DFT results

1. BN, H migration by the interstitial mechanism, zinc-blende, charge +1: HSE06 (remark: this method missed its lab check) barrier to long-range migration in 3D 0.37 eV
2. K3Au3As2 [R-3m], at 300 K: r²SCAN+rVV10 percentage ratio of third-order to harmonic forces under classical thermal sampling 26, 100 × τ_4ph⁻¹/τ_total⁻¹ for heat-carrying modes 21, coherence contribution to lattice thermal conductivity in percent 14
3. monoclinic InMnY₄ [C2/m]: r2SCAN cell volume per atom 28.0 Å3/atom
4. Gd2Sn2O7 [Fd-3m]: r2SCAN tin 5p occupation number per atom 0.9, occupied Sn 5p band centre relative to the VBM -3.53 eV, oxygen 2p occupation number per atom 5.0, occupied O 2p band centre relative to the VBM -2.01 eV
5. NiPd5Zn6 [Cmmm]: r2SCAN stiffness matrix element C44 88.3 GPa, stiffness matrix element C55 89.3 GPa, stiffness matrix element C66 71.6 GPa
6. Sc3SnO2 [P63/mmc]: TM calculated bandgap energy 0.00 eV
7. cubic CaH₆KRh [F4̄3m]: r2SCAN E above hull 0.0 meV per atom, cohesive energy 3.02 eV atom⁻¹, crystal density 2.95 g/cc
8. monoclinic Ag₂BiSnTe₄ [P2/m], Sb_Bi defect, 1 in 4: r2SCAN DOS within ~0.4 eV of E_F 0.273 states/eV per atom
9. monoclinic MnPt₅ [C2/m]: r2SCAN Mn 3d partial density of states at the Fermi level per eV per Mn atom 0.24, Pt 5d partial density of states at the Fermi level per eV per Pt atom 1.15
10. monoclinic CN₂NbTa₂ [Cm], Hf_Ta defect (site 2 of 4), 1 in 12: MS-B86bl (remark: doubtful: it includes the strain energy of another functional's geometry) substitutional energy 0.08 eV
11. orthorhombic Pb₂S₃Sn [Pmmn], -1% biaxial strain in the (001) plane: HSE06 cell volume per atom 26.2 Å3/atom
12. orthorhombic tungsten semicarbide, Mo_W defect, 1 in 16: LDA DOS within ~0.4 eV of E_F 0.490 states/eV per atom
13. monoclinic Br₂F₁₀Ge [P2₁/c]: r²SCAN+rVV10 absolute value of the nuclear quadrupole coupling constant of bromine 1179 MHz, Br NQR frequency ν_NQR (highest line) 591 MHz
14. LaMg11Zn [C2/m]: r2SCAN formation enthalpy -0.09 eV atom⁻¹
15. tetragonal MgMn₃Te₄ [P4̄m2]: r²SCAN+rVV10 and PBEsol+U stiffness matrix element C11 59.9 GPa, stiffness matrix element C12 27.4 GPa, stiffness matrix element C13 36.6 GPa, stiffness matrix element C33 51.8 GPa, stiffness matrix element C44 16.4 GPa, stiffness matrix element C66 7.7 GPa
16. rhombohedral GaGeSb [R3̄m]: r²SCAN+rVV10 germanium 4p occupation number per atom 2.6, centroid of the occupied Ge 4p PDOS (E_F = 0) -3.90 eV, antimony 5s occupation number per atom 1.4, centroid of the occupied Sb 5s PDOS (E_F = 0) -9.76 eV, antimony 5p occupation number per atom 3.3, centroid of the occupied Sb 5p PDOS (E_F = 0) -3.16 eV
17. Li7TaO6 [R3], electrons: HSE06 + SOC 300 K Seebeck coefficient when doped to 1e+18 carriers per cubic centimeter -800 μV/K, 300 K Seebeck coefficient when doped to 1e+19 carriers per cubic centimeter -602 μV/K, 300 K Seebeck coefficient when doped to 1e+20 carriers per cubic centimeter -403 μV/K, 300 K Seebeck coefficient when doped to 1e+21 carriers per cubic centimeter -204 μV/K
18. K3SiTe3 [C2/m]: r²SCAN+rVV10 and r²SCAN Fröhlich coupling constant α for electrons 1.99, electron polaron binding energy 34 meV, electron polaron mass 0.81 mₑ, hole polaron coupling constant (Froehlich alpha) 2.60, hole polaron stabilization energy 45 meV, polaron mass for holes 1.6 mₑ
19. monoclinic Al₂AsMo₂O₁₂ [C2/c]: r²SCAN+U cell volume per atom 15.5 Å3/atom
20. monoclinic Ag₄Ga₂Mg₃ [C2/m]: r2SCAN mean Bader basin volume V_Bader of Mg 6.5 Å^3, mean Bader basin volume V_Bader of Ag 24.9 Å^3, mean Bader basin volume V_Bader of Ga 21.5 Å^3
21. rhombohedral LaNi₉Sc₂ [R3̄m]: r²SCAN + SOC scandium orbital moment m_orb for S ∥ c -0.002 Bohr magnetons, Sc orbital magnetic moment (spin quantization axis along a) -0.002 Bohr magnetons
22. Pd6CuSn2 [P42/mnm], Ni substituting for Pd (13-fold site), 1 in 24: HSE06 DOS within ~0.4 eV of E_F 0.302 states/eV per atom
23. hexagonal AlLa₃S₇V [P6₃], (101̄0) surface, top layer S, then S and La, from the bulk band edges: HSE06 E_vac − E_CBM 2.93 eV
24. monoclinic CdPb₃SSe₃ [Cm], (010) surface, 4.2 Å film: HISS calculated direct band gap 2.805 eV